DFT results

| formula | symmetry | system | functional | remark | result |
|---|---|---|---|---|---|
| cubic Ba$_4$Zr$_3$PbO$_{12}$ | Im$\bar{3}$m | uniaxial strain ∥ [111]: -1.6% | HSE06 | - | lowest optical phonon frequency at Γ (imaginary shown as negative) 44.02 cm^-1 |
| monoclinic C$_4$H$_7$CuNO$_5$ | P2$_1$/c | - | r²SCAN+rVV10 | - | n(C 2p) per atom summed over filled states 2.2; mean energy of the filled carbon 2p states measured from the valence band edge -5.97 eV; n(O 2p) per atom summed over filled states 4.8; mean energy of the filled oxygen 2p states measured from the valence band edge -4.18 eV |
| W2SnMoS8 | P3m1 | - | HSE06 | - | calculated smallest direct gap 1.529 eV |
| tetragonal TmMn$_4$Si$_2$ | P4$_2$/mnm | - | r2SCAN | - | crystal density 6.77 g cm⁻³; decomposition energy (negative if stable) -19 meV/atom; density of states at the Fermi level 0.48 per eV per atom |
| monoclinic Zr$_3$Sn$_4$Sb$_2$ | C2 | - | r2SCAN | - | volume-specific absorption cross-section σ$_{abs}$/V of a small sphere in H₂O (400–700 nm) 11 μm²/μm³; volume-specific absorption cross-section σ$_{abs}$/V of a small sphere in H₂O (700–1350 nm) 3.7 μm²/μm³ |
| SiC | - | migration of the nitrogen interstitial, 4H, singly negative | RPA+ on HSE06's orbitals | this method missed its lab check | migration barrier in the (0 0 1) plane 2.53 eV |
| tetragonal ScFePH | P4/nmm | - | r2SCAN | - | λ at the reflectance dip 400 nm; R at the reflectance dip 32 % |
| trigonal Li$_2$Nb$_2$Se$_3$S | P3m1 | (11$\bar{2}$0) surface plane, 8.6 Å thick | HISS | - | calculated smallest direct gap 0.690 eV |
| hexagonal CsMo$_3$Te$_3$ | P6$_3$/m | - | r²SCAN+rVV10 | - | Mo-4d N(E$_F$) per eV per Mo atom 0.23; Te-5s N(E$_F$) per eV per Te atom 0.001; Te-5p N(E$_F$) per eV per Te atom 0.043 |
| tetragonal TiTa$_2$Fe$_4$IrSn$_3$ | I$\bar{4}$m2 | double counting: fixed, bands: r2scan, kelvin: 600 | r²SCAN+DMFT at 600 K with a fixed double counting, paramagnetic | - | paramagnetic DMFT band gap 0.0 eV; largest long-lived local moment along one axis in paramagnetic DMFT 0.63 μB; maximum DMFT instantaneous local moment √⟨m_z²⟩ 1.74 μB |
| monoclinic K$_3$NpO$_4$(O$_2$) | P2$_1$/c | - | r2SCAN | - | formation energy relative to the convex hull 40 meV/atom; cohesive energy per atom 4.54 eV/atom; crystal density 4.40 g cm⁻³; heat of formation with spin-orbit effects included -2.182 eV/atom |
| orthorhombic GeRuO$_4$ | P2$_1$2$_1$2 | - | r2SCAN | - | formation energy per atom -1.43 eV/atom |
| tetragonal InPuSnCl$_6$ | P4$_2$nm | - | r²SCAN+U | - | formation energy relative to the convex hull 82 meV/atom; crystal density 3.77 g cm⁻³ |
| tetragonal BaBe$_2$As$_2$ | I4/mmm | - | MACE-MPA-0 (machine-learned potential) | - | cell volume per atom 20.4 Å^3/atom |
| hexagonal La3CuSnSe7 | P63, No. 173 | - | r²SCAN and r²SCAN+rVV10 | signs depend on the cell's orientation | bare electronic contribution to r$_{51}$ -1.09 pm/V; bare electronic contribution to r$_{13}$ -1.06 pm/V; bare electronic contribution to r$_{41}$ 0.00 pm/V; bare electronic contribution to r$_{33}$ 0.83 pm/V |
| Al(001) on top of anatase-structured TiO$_2$(101) | - | - | r²SCAN+rVV10 | this method failed its lab check | work of separation W$_{sep}$ 0.97 J/m2; work of adhesion (limited to the metal's work of cohesion) 0.97 J/m2; wetting angle θ 101 degrees |